PBEsol gives tetragonal Co5Al4Ge [P4/mmm, tetragonal] (uniaxially strained by +1% along [001], zero transverse strain) a calculated band gap of 0.00 eV.

HSE12s+SOC gives VW [Pm-3m] (1 + 1 superlattice) a density of states within about 0.4 eV of the Fermi level of 0.815 states/eV per atom.

r²SCAN+rVV10 gives a self-trapped hole (STH) in rhombohedral InTe [R3m, rhombohedral] (remark: no self-trapped carrier was found) a trapping energy of 0.00 eV.

r²SCAN+rVV10 predicts that Pnma Co2Si(001) on P4/nmm PbBrF(001) has a shortest distance across of 2.39 Å and an interface dipole of -0.30 eV.

PBEsol gives monoclinic Si [P2_1/m, monoclinic] (remark: doubtful: two programs disagree under PBEsol) a mean lattice thermal conductivity at 300 K of 43.28 W/(m K) and a mean lattice thermal conductivity at 300 K with a single isotope of each element of 44.49 W/(m K). Experiment gives Si (diamond, Fd-3m) a thermal conductivity of 1.5 W/(cm K), or 150 W/(m K).

HSE06 predicts that rhombohedral Ga4B3N7 [R3m, rhombohedral] has a lattice constant a of 2.931 Å, a lattice constant c of 50.61 Å, a density of 5.417 g/cm³ and a mean distance to the nearest neighbour of 1.697 Å.

r2SCAN predicts that orthorhombic PtBeSi [Pnma, orthorhombic] has a reflectance (450 nm) of 47 %, a reflectance (550 nm) of 48 %, a reflectance (633 nm) of 47 % and a reflectance (650 nm) of 47 %.

r²SCAN + SOC predicts that monoclinic RbKCrO4 [P2_1/m, monoclinic] has a valence spin splitting of 0.00 meV, a valence spin splitting coefficient α of 0.00 eV Å, a conduction spin splitting of 0.00 meV and a conduction spin splitting coefficient α of 0.00 eV Å.

PBEsol gives SrV2O6 [C2/m] an elastic Debye temperature of 321.0 K.

r²SCAN+U gives monoclinic CrNbO4 [C2/m, monoclinic] (at T = 600 K) a cubic forces at classical thermal displacements percent of harmonic of 19, a four phonon percent of heat carrying phonons scattering of 7 and a tunnelling percent of conductivity of 6.

r2SCAN gives monoclinic Li3CuNp2S6 [C2/m, monoclinic] an energy above hull of 60 meV/atom, a cohesive energy of 4.43 eV/atom, a density of 5.35 g/cm³ and a formation energy with spin-orbit coupling of -1.499 eV/atom.

r²SCAN with independent particles and HSE06's gap predicts that lithium niobite (LiNbO2) (gap: HSE06, wavelength: 800, thickness: 500) has a spread of the onset of absorption between polarisations of 0.53 eV, an absorption coefficient at 800 nm of 0.00 per μm, a limiting solar efficiency of a film 500 nm thick of 13.5 % and an electronic permittivity by independent particles of 7.69.

r²SCAN+rVV10 predicts that tetragonal ordered Ba2As0.5P0.5 [P4/mmm, tetragonal] has a log moment slope with log volume of 1.47 and a hydrostatic bulk modulus of 30.5 GPa.

mBJ gives tetragonal CaWS4 [I4_1/a, tetragonal] a hole mass (harmonic mean over directions) of 1.470 m_e.

r²SCAN+rVV10 predicts that C30H24O4P2 [P-1] has a nearest neighbours (C–H) of 1.08 Å, a nearest neighbours (C–C) of 1.39 Å, a nearest neighbours (C–O) of 1.40 Å and a nearest neighbours (P–O) of 1.48 Å.

r2SCAN predicts that Mg migration by the interstitial mechanism in AlN (wurtzite, charge +2) (remark: this method missed its lab check) has a migration barrier (within the (0 0 1) plane) of 1.88 eV.

r2SCAN gives the (0001) surface of hexagonal ScCrC2 [P6_3/mmc, hexagonal] a work function of 3.37 eV.

Boltzmann equation in PET-MAD, on a structure that the potential relaxed and DFT didn't gives orthorhombic CsInSb2As2 [C222_1, orthorhombic] (temperature: 300) a mean lattice thermal conductivity at 300 K by the Boltzmann equation in a learned potential of 0.77 W/(m K), a lattice thermal conductivity in its best direction at 300 K by the Boltzmann equation in a learned potential of 1.28 W/(m K), a lattice thermal conductivity in its worst direction at 300 K by the Boltzmann equation in a learned potential of 0.24 W/(m K), a ratio of the best direction's lattice thermal conductivity to the worst's at 300 K by the Boltzmann equation in a learned potential of 5.35, a mean lattice thermal conductivity with one isotope of each element at 300 K by the Boltzmann equation in a learned potential of 0.77 W/(m K) and a mean width of the phonons, as a share of their frequency, at 300 K by the Boltzmann equation in a learned potential of 2.36 %.

r2SCAN predicts that Tb2Cu(SO4)2(TeO3)2 [P-1] has a bulk over shear modulus of 1.65, a longitudinal sound speed of 4.43 km/s, a transverse sound speed of 2.57 km/s, a mean sound speed of 2.85 km/s, a Debye temperature of 357 K and a minimum lattice thermal conductivity of 0.94 W/(m K).

r2SCAN predicts that TlF3 [Pnma] has a formation energy of -2.01 eV/atom. When it is measured, the formation enthalpy is -573 kJ/mol (orthorhombic).

r²SCAN+U gives monoclinic BiMn3(BO3)4 [C2, monoclinic] an electron density of states mass of 4.0 m_e, an effective density of conduction states at 300 K of 2e+20 per cm³, a distance to the next conduction band of its spin of 0.22 eV, a distance to the conduction bottom of the other spin of 0.01 eV, a hole mass of 3.5 m_e and a hole density of states mass of 4.5 m_e.

HSE06 gives triclinic Nb2Mo2O9N [P1, triclinic] (middle dopant pair) (remark: doubtful: it includes the strain energy of another functional's geometry) an interaction energy of the pair (negative for attraction) of -0.798 eV.

r²SCAN+rVV10 shifted to the HSE06 gap predicts that orthorhombic HAsO2 [Pna2_1, orthorhombic] has a refractive index at 589 nm (along a) of 1.79, a refractive index at 589 nm (along b) of 1.85 and a refractive index at 589 nm (along c) of 1.93.

r²SCAN+rVV10 predicts that Cu3Au-type VIr3(110) grown on orthorhombic MgSiN2(010) (remark: this method failed a lab check: work of separation) has a work of separation of 2.52 J/m².

HSE06 predicts that tetragonal BaSr2AlO [P4/mmm, tetragonal] (remark: without LO-TO splitting) has a highest zone-center phonon of 214 cm-1.

HSE06 gives trigonal GeSi2O6 [P3_2, trigonal] a calculated band gap of 6.57 eV.

r2SCAN gives orthorhombic MnCoGe [Ima2, orthorhombic] (remark: metallic, and in good metals electrons carry most of the heat) a bulk over shear modulus of 2.15, a longitudinal sound speed of 5.48 km/s, a transverse sound speed of 2.94 km/s, a mean sound speed of 3.28 km/s, a Debye temperature of 416 K and a minimum lattice thermal conductivity of 1.1 W/(m K).

PBEsol gives tetragonal ZrRh2Au [P4/mmm, tetragonal] a lowest optical phonon at the zone centre (negative if imaginary) of 127.3 cm⁻¹.

r2SCAN predicts that tetragonal UGeTe [I4/mmm, tetragonal] has a mean Bader charge (U) of 1.56 e, a mean Bader charge (Ge) of -0.65 e and a mean Bader charge (Te) of -0.92 e.

PBEsol+DMFT at 600 K with a fixed double counting, paramagnetic predicts that rhombohedral Zr2Co17 [R-3m, rhombohedral] has a paramagnet's gap by DMFT of 0.0 eV, a mass enhancement by DMFT of 2.03, an electronic heat capacity coefficient γ by DMFT, per formula unit of 304.8 mJ/(mol K²), a largest instantaneous local moment along one axis by DMFT of 1.63 μB and a paramagnet's largest lasting local moment along one axis by DMFT of 0.86 μB.

r²SCAN + SOC gives electron transport in orthorhombic Ag2CdGeS4 [Pna2_1, orthorhombic] a Seebeck coefficient at 300 K (doping 1e+18 per cm³) of -271 μV/K, a Seebeck coefficient at 300 K (doping 1e+19 per cm³) of -106 μV/K and a Seebeck coefficient at 300 K (doping 1e+20 per cm³) of -30 μV/K.

r²SCAN+rVV10 gives a-Si0.87Al0.13OxNy (N/(N+O) = 0.43) (remark: a learned potential made the glass; this method failed its lab check; its conductivities tend to be low) a Allen-Feldman thermal conductivity at 300 K of 1.10 W/(m K) and a thermal diffusivity at 300 K of 0.562 mm²/s.